DFT results

Na₂RaSiO₄ in I-42m was studied in DFT-r2SCAN, where its computed band gap Eg equals 4.3 eV.
rock-salt SnAs in Fm-3m (+1% uniaxial strain along [001]) was studied in PBEsol+SOC, where its computed band gap Eg equals 0.0 eV.
MgScAlO₄ in R3m was studied in DFT-HSE06, where its computed band gap Eg equals 6.1 eV.
Within DFT-r2SCAN, NaSbN₂ in R-3m is found to have a computed band gap Eg of 2.2 eV.
SrCaTi2O6 in Ama2 was studied in DFT-HSE06, where its computed band gap Eg equals 3.6 eV.
Li₆NBr₃ in R-3 was studied in HSE06+D3, where its computed band gap Eg equals 3.8 eV.
alpha-SrCN2 in Pnma was studied in DFT-HSE06, where its computed band gap Eg equals 4.8 eV.
normal spinel Mg2TiO4 in Fd-3m was studied in DFT-r2SCAN, where its computed band gap Eg equals 5.0 eV.